r2SCAN run on cubic V2ZrO7 (Pa-3) finished: zirconium 4d occupation number per atom = 1.6, zirconium 4d band centre (filled states only, valence band top at zero) = -2.96 eV, vanadium 3d occupation number per atom = 2.9, vanadium 3d band centre (filled states only, valence band top at zero) = -3.08 eV, oxygen 2p occupation number per atom = 4.8, oxygen 2p band centre (filled states only, valence band top at zero) = -1.95 eV
r2SCAN+rVV10 run on C29H33BNO2P (P1) finished: carbon 2p occupation number per atom = 2.9, carbon 2p band centre (filled states only, valence band top at zero) = -4.73 eV, hydrogen 1s occupation number per atom = 0.7, hydrogen 1s band centre (filled states only, valence band top at zero) = -5.21 eV, boron 2p occupation number per atom = 2.8, boron 2p band centre (filled states only, valence band top at zero) = -1.89 eV
r2SCAN run on GaCo2Sm6 (Immm) finished: samarium 5d occupation number per atom = 2.2, occupied Sm 5d band centre relative to EF = -1.46 eV, cobalt 3d occupation number per atom = 7.9, occupied Co 3d band centre relative to EF = -1.72 eV, gallium 4s occupation number per atom = 1.2, occupied Ga 4s band centre relative to EF = -6.09 eV
r2SCAN+rVV10 run on EuI2 (Pnma) finished: europium 5d occupation number per atom = 1.3, europium 4f occupation number per atom = 7.0, europium 4f band centre (filled states only, valence band top at zero) = -0.11 eV, iodine 5p occupation number per atom = 5.3, iodine 5p band centre (filled states only, valence band top at zero) = -3.75 eV
r2SCAN+U run on β-Ni2As2O7 (C2/m) finished: oxygen 2p occupation number per atom = 5.1, oxygen 2p band centre (filled states only, valence band top at zero) = -2.80 eV
r2SCAN+rVV10 run on Bi3InSn2Se8 (C2/m) finished: bismuth 6s occupation number per atom = 2.0, bismuth 6s band centre (filled states only, valence band top at zero) = -10.70 eV, bismuth 6p occupation number per atom = 2.3, indium 5s occupation number per atom = 1.0, indium 5s band centre (filled states only, valence band top at zero) = -5.94 eV, indium 5p occupation number per atom = 1.6
r2SCAN+rVV10 run on EuRbPSe4 (P2_1/m) finished: selenium 4p occupation number per atom = 4.6, selenium 4p band centre (filled states only, valence band top at zero) = -3.61 eV
r2SCAN run on Pt4Pd3Zr2 (C2/m) finished: zirconium 4d occupation number per atom = 2.8, occupied Zr 4d band centre relative to EF = -3.30 eV, palladium 4d occupation number per atom = 9.3, occupied Pd 4d band centre relative to EF = -3.08 eV, platinum 5d occupation number per atom = 9.0, occupied Pt 5d band centre relative to EF = -3.39 eV